Calculations on RuB2 (space group Pmmn) with SG4 yield a conventional cell volume of 52.88 Å³ and a number of atoms in the cell of 6.
Calculations on PdPtCoTe6 (space group P312) with MACE-MPA-0 (machine-learned potential) yield a conventional cell volume (9 atoms) of 226.0 Å³.
Calculations on SnPb₂CaS₄ (space group P2/m, no. 10) with r2SCAN+rVV10 yield a conventional cell volume of 199.7 Å³ and a number of formula units Z of 1.
Calculations on TiSiO4 (space group F-43m) with SevenNet-l3i5+D3(BJ) (machine-learned potential) yield a conventional cell volume (Z = 4) of 500.1 Å³ and a volume per atom of 20.84 Å³.
Calculations on Sr₃LaMg₈P₈O₃₂ (space group P3, no. 143) with PBE0 yield a conventional cell volume (52 atoms) of 725.4 Å³.
With r2SCAN, we obtain for NiAsSe (space group P2₁3, no. 198) a conventional cell volume (Z = 4) of 199.2 Å³ and a volume per atom of 16.60 Å³.
Calculations on MoCrSc₂N₅ (space group P1̄, no. 2) with r2SCAN yield a conventional cell volume of 203.4 Å³ and a number of atoms in the cell of 18.
Calculations on Hf21HgGe2C14Sb12 (space group R-3) with r2SCAN yield a conventional cell volume (hexagonal axes, Z = 3) of 3232 Å³ and a volume per atom of 21.55 Å³.